BaCaPBr [R3m] by r²SCAN+rVV10 => volume of the unit cell (hexagonal axes, Z = 3) 378.5 Å³
Sn$_{3}$Pb$_{4}$Si$_{3}$ [Imm2] by PET-OMAD-S (machine-learned potential) => unit cell volume 643.0 Å³, number of formula units Z 2
Cs$_{2}$TaBiO$_{6}$ [Fm$\bar{3}$m] by MS1 => unit cell volume 612.3 Å³, number of atoms in the cell 40
Ge$_{2}$InScTe$_{5}$ [P3m1] by rev-vdW-DF2 => conventional cell volume (9 atoms) 262.4 Å³
Cs2TlAgBr6 [No. 225] by r2SCAN meta-GGA => unit cell volume (Z = 4) 1388 Å³
Ir$_{6}$MoSi$_{6}$ [P6/mmm] by r2SCAN meta-GGA (remark: doubtful) => conventional cell volume 189.0 Å³, number of atoms in the cell 13
TaO$_{2}$F [P$\bar{6}$m2] by r2SCAN meta-GGA => unit cell volume 195.6 Å³, number of formula units Z 3
PbNi$_{2}$I$_{3}$Cl$_{3}$ [P3] by r²SCAN+rVV10 => cell volume 265.4 Å³, number of atoms in the cell 9
Li$_{6}$YLuAs$_{4}$ [C2/m] by HISS => unit cell volume 410.0 Å³, number of atoms in the cell 24, volume per atom 17.08 Å³
AgTe5 [Cm] by r²SCAN+rVV10 => unit cell volume 410.4 Å³, number of atoms in the cell 12
TaGe [F$\bar{4}$3m] by DFT (PBE) => cell volume V 200.3 Å³, number of formula units Z 4
TiV$_{5}$CrMo [Immm] by PET-OMat-S (machine-learned potential) => volume of the conventional unit cell 221.1 Å³, number of formula units Z 2
LaRu [P63/mmc] by r2SCAN meta-GGA => volume of the unit cell 102.0 Å³, number of formula units Z 2, volume per atom 25.51 Å³
wurtzite GaP by PBE+SOC => volume of the conventional unit cell 84.96 Å³, number of formula units Z 2
ZrTaC$_{2}$ [P4/mmm] by DFT (PBE) => unit-cell volume (Z = 1) 48.14 Å³
C$_{16}$H$_{11}$N$_{3}$ [P$\bar{1}$] by rVV10 => cell volume V 569.9 Å³, number of atoms in the cell 60, volume per atom 9.499 Å³
ZrAu$_{2}$Zn [Fm$\bar{3}$m] by DFT (PBEsol) => unit cell volume 278.1 Å³, number of formula units Z 4, volume per atom 17.38 Å³
NaPdAs [Cmcm] by r2SCAN meta-GGA => unit cell volume (12 atoms) 232.2 Å³
La2NiTiO6 [P4/mmm] by SevenNet-l3i5 (machine-learned potential) => cell volume V (Z = 1) 121.9 Å³
ZrSeTe [I212121] by vdW-DF3-opt1 (remark: doubtful: it relaxed to a cell whose proportions differ from the given one's by over 8%) => cell volume V (Z = 4) 410.0 Å³
ZnSiSb2 [I-42d] by r²SCAN+rVV10 => volume of the unit cell 434.4 Å³, number of formula units Z 4, volume per atom 27.15 Å³
SrCaLa$_{2}$Ag$_{2}$Te$_{6}$ [Pm] by r2SCAN meta-GGA => unit cell volume 395.3 Å³, number of formula units Z 1
Y$_{5}$Rh$_{2}$Te [I4/mcm] by r2SCAN meta-GGA => cell volume (Z = 4) 812.5 Å³
Re$_{3}$B [Cmcm] by DFT (PBEsol) => unit cell volume 195.3 Å³, number of atoms in the cell 16